Simulation summary

When FeP4Si4 (P1) is calculated with r²SCAN (remark: signs depend on the cell's orientation), the electro-optic tensor element r22 is 0.87 pm/V, the electro-optic tensor element r11 is 0.67 pm/V, the electro-optic tensor element r12 is 0.54 pm/V, the electro-optic tensor element r32 is 0.49 pm/V, the electro-optic tensor element r33 is 0.41 pm/V and the electro-optic tensor element r23 is 0.28 pm/V. When AlIrTiZn (F-43m) is calculated with r²SCAN (remark: signs depend on the cell's orientation), the electro-optic tensor element r41 is 0.63 pm/V. We ran r2SCAN and r2SCAN+rVV10 on FPS3 (Pc) (remark: signs depend on the cell's orientation) and found that its electro-optic tensor element r31 is -0.73 pm/V, its electro-optic tensor element r53 is -0.62 pm/V, its electro-optic tensor element r23 is 0.47 pm/V and its electro-optic tensor element r13 is -0.31 pm/V. We ran r2SCAN and r2SCAN+rVV10 on Ag2CdSiTe2Se2 (C2) (remark: signs depend on the cell's orientation) and found that its electro-optic tensor element r12 is -0.43 pm/V and its electro-optic tensor element r61 is -0.36 pm/V.